{"compound": "NiCu3", "space_group": "Pmmm", "method": "HSE06", "volume of the unit cell [Å³]": 46.05, "number of formula units Z": 1}
{"compound": "Ni2Pd2Cu", "space_group": "I4/mmm", "method": "r2SCAN", "cell volume V (Z = 2) [Å³]": 125.8, "volume per atom [Å³]": 12.58}
{"compound": "Ge4SSeTe2", "space_group": "R3m", "method": "HSE12s", "conventional cell volume (hexagonal axes) [Å³]": 592.5, "number of formula units Z": 3}
{"compound": "TiZnPb2", "space_group": "P4/mmm", "method": "WC", "conventional cell volume [Å³]": 86.24, "number of formula units Z": 1}
{"compound": "Fe2Ga2Ge3", "space_group": "P-4m2", "method": "r2SCAN", "cell volume V [Å³]": 1372, "number of formula units Z": 11}
{"compound": "V8Ru", "space_group": "I4/mmm", "method": "r2SCAN", "unit cell volume (Z = 2) [Å³]": 237.4, "volume per atom [Å³]": 13.19}
{"compound": "AgIn3Sb2Se2", "space_group": "P-4m2", "method": "PET-OMAD-S (machine-learned potential)", "conventional cell volume [Å³]": 246.5, "number of formula units Z": 1}
{"compound": "SiO2", "space_group": "I4/mmm", "method": "non-SCC DFTB (tight binding)", "unit cell volume [Å³]": 400.4, "number of formula units Z": 8, "volume per atom [Å³]": 16.68}
{"compound": "CdSb2PbO6", "space_group": "R3", "method": "r2SCAN", "volume of the conventional unit cell (hexagonal axes) [Å³]": 498.2, "number of formula units Z": 3}
{"compound": "Fe3AlSi2", "space_group": "P4/mmm", "method": "r2SCAN", "conventional cell volume [Å³]": 129.6, "number of formula units Z": 2, "volume per atom [Å³]": 10.80}
{"compound": "Zr5CN4", "space_group": "Immm", "method": "r2SCAN+D3(BJ)-ATM", "conventional cell volume (Z = 2) [Å³]": 243.6}
{"compound": "TiCoNi2", "space_group": "Amm2", "method": "PBE", "volume of the unit cell (32 atoms) [Å³]": 372.5}
{"compound": "V3Al", "space_group": "Pm-3n", "method": "SevenNet-l3i5 (machine-learned potential)", "volume of the unit cell [Å³]": 111.2, "number of atoms in the cell": 8}
{"compound": "SrY2Sc2Si2S", "space_group": "P4/mmm", "method": "r2SCAN", "cell volume (Z = 1) [Å³]": 193.7}
{"compound": "KCo2CrCl8", "space_group": "R-3", "method": "r2SCAN+U+rVV10", "unit cell volume (hexagonal axes) [Å³]": 847.4, "number of formula units Z": 3}
{"compound": "IrCu8", "space_group": "I4/mmm", "method": "PBEsol", "volume of the unit cell [Å³]": 210.9, "number of formula units Z": 2, "volume per atom [Å³]": 11.72}